DFT results

crystal  symmetry  theory  average interband ε₂ between 800 and 2500 nm
intermetallic V2Co2Rh  P4/mbm, no. 127  DFT (r2SCAN)  49
TiMo3As4  Pm  DFT (r2SCAN)  33
VMnNiPt  Pmmm  DFT (r2SCAN)  25
intermetallic Ti2CoCu  P4/mmm, no. 123  DFT (r2SCAN)  32